Simulation summary

Q: What does r2SCAN+rVV10 give for Ba$_2$NiScGeO$_3$ (P4/nmm, #129)?
A: The total spin moment is 0.00 μB per formula unit.

Task: estimate the r2SCAN+D4 result for (C$_3$H$_7$N$_6$)$_2$Cl$_2$·H$_2$O (Cmc2$_1$, #36).
Answer: total spin moment 0.00 μB per formula unit

Task: estimate the LDA result for Mn$_2$WCo$_3$Pt$_3$Ni$_3$ (P$\bar{1}$, #2) (remark: another spin order may be lower).
Answer: total spin moment 10.25 μB per formula unit

Q: What does PBEsol give for NbVB$_2$C (R3m, #160)?
A: The total spin moment is 0.00 μB per formula unit.

Q: What does HSEsol give for SrEu (Cmmm, #65)?
A: The total spin moment is 0.00 μB per formula unit.

Q: What does r2SCAN+rVV10 give for Ga$_2$O$_3$ (gallium oxide) (Cmc2$_1$, #36)?
A: The total spin moment is 0.00 μB per formula unit.

Task: estimate the LDA (VWN) result for Co$_2$AgGa$_2$ (P$\bar{3}$m1, #164).
Answer: total spin moment 0.00 μB per formula unit

Q: What does r2SCAN give for ScRe3N6 (P6322)?
A: The total spin moment is 0.00 μB per formula unit.

Q: What does r2SCAN give for alpha-germanium nitride?
A: The total spin moment is 0.00 μB per formula unit.

Q: What does r2SCAN give for Zr$_3$Os$_3$Si$_2$B (P$\bar{6}$2m, #189)?
A: The total spin moment is 0.00 μB per formula unit.

Task: estimate the GAM result for Zr$_2$Ir$_2$FeNiAl$_2$ (P$\bar{4}$m2, #115) (remark: other calculations of this phase find no net moment).
Answer: total spin moment 1.73 μB per formula unit

Task: estimate the r2SCAN result for PuRh$_2$Si$_2$ (I4/mmm, #139).
Answer: total spin moment 0.00 μB per formula unit